Simulation summary

Formula & Symmetry & Method & Result \\
\hline
BaYAg10 & Pmmm & r2SCAN & nearest-neighbour Ag–Ag distance 2.76 Å; NN Y–Ag separation 3.12 Å; NN Ba–Ag separation 3.36 Å \\
La5Ir2Ag2 & Cmce & r2SCAN & NN La–Ir separation 2.94 Å; NN La–Ag separation 3.24 Å \\